Calculated properties

Within r2SCAN, Na2Ca2IrO6 (space group C2/m, monoclinic) is found to have a cohesive energy including spin-orbit coupling of 4.69 eV/atom. Within r2SCAN, YHfF7 (space group P2_1, monoclinic) is found to have a cohesive energy including spin-orbit coupling of 6.05 eV/atom.